DFT results

CuAl2-type Ta$_{2}$Ni by r2SCAN → cell volume (Z = 4) 185.4 Å³
Nb$_{5}$VN$_{3}$ [Cm] by PET-OMat-S (machine-learned potential) → cell volume 239.5 Å³, number of formula units Z 2
K$_{2}$HgSnS$_{2}$Te$_{2}$ [Fmm2] by PET-MAD-S 1.6 (machine-learned potential) → cell volume 1199 Å³, number of atoms in the cell 32
Zn3MoN4 [Pmn21] by HSE06 → cell volume 195.0 Å³, number of formula units Z 2